Calculated properties

Formula, Space group, Method, Hole mass within layers [m_e], Hole density of states mass [m_e], Effective density of valence states at 300 K [per cm³], Distance to the next valence band of its spin [eV], Distance to the valence top of the other spin [eV]
CsCrH2F6, C2/c, r²SCAN+U+rVV10, 10, 9.0, 6.7e+20, 0.00, 2.06